| Formula | Symmetry | System | Method | Remark | Result |
|---|---|---|---|---|---|
| TiGeO4 | #14 | Al_Ti defect | r2SCAN with HSE06 band edges | further charges may be stable | transition level above valence band (0/-1) 0.41 eV; transition level below conduction band (0/-1) 2.81 eV |
| KNaSmTaO5 | #129 | Ti_Ta defect | HSE06 hybrid DFT | further charges may be stable; 4f levels left out | transition level above valence band (+1/-1) 1.16 eV; transition level below conduction band (+1/-1) 3.92 eV |